DFT results

Compound  Space group  System  Method  Remark  Result
HfGeSe  P4/nmm, no. 129  -  r2SCAN with spin–orbit coupling  The undoped crystal's own electrons and holes change the coefficient by 10 μV/K or more up to 10²⁰ per cm³ at 300 K, up to 10²¹ at 600 K and up to 10²¹ at 900 K, and the second set's often at heavier doping and lower temperature too. Those values hang on the overlap, and on giving electrons and holes the same relaxation time. r2SCAN can close a real gap. HSE06 gives these bands no gap  σa/τ (undoped, 300 K) 110 ×10¹⁸ per Ω m s; σa/τ (undoped, 600 K) 180 ×10¹⁸ per Ω m s; σa/τ (undoped, 900 K) 240 ×10¹⁸ per Ω m s; undoped electrical conductivity over relaxation time along the c axis at 900 K 30 ×10¹⁸ per Ω m s
MnFeGa2  I4/mmm, no. 139  -  r2SCAN+rVV10  -  magnetic moment 0.00 μB/atom
KClF6  R-3, no. 148  +2.25% strain along the [11-20] axis, no transverse cell relaxation  GGA-PBEsol  -  lowest Γ-point phonon frequency excluding acoustic modes (imaginary reported as negative) 31.02 cm-1; average electronic part of the relative permittivity 2.409; isotropically averaged refractive index n(λ → ∞) 1.552
MnTa2Se5  Cmcm, no. 63  -  r2SCAN+rVV10  -  Mn-3d N(EF) per eV per Mn atom 0.24; Ta-5d N(EF) per eV per Ta atom 0.61; Se-4p N(EF) per eV per Se atom 0.11
K3Cr(O2)4  I-42m, no. 121  -  r²SCAN  -  average electron effective mass 13.00 m₀
Ca2CuIn6Sn2  P4/mmm, no. 123  -  r²SCAN  -  mean atoms-in-molecules (AIM) basin volume for Ca 14.4 Å³; mean atoms-in-molecules (AIM) basin volume for Cu 16.5 Å³; mean atoms-in-molecules (AIM) basin volume for In 26.9 Å³; mean atoms-in-molecules (AIM) basin volume for Sn 32.4 Å³
Sm3Os4Ge13(100)  Pm-3n, no. 223  -  r²SCAN  -  surface energy 1.25 J/m^2
Ruddlesden-Popper Ba3Zr2S7  I4/mmm, no. 139  -  r2SCAN+rVV10  -  hydrostatic pressure coefficient of the energy gap -24.8 meV/GPa; calculated hydrostatic deformation potential of the gap (dE_g/dlnV) 1.66 eV; calculated dE_g^dir/d ln V 2.28 eV; bulk modulus 67.1 GPa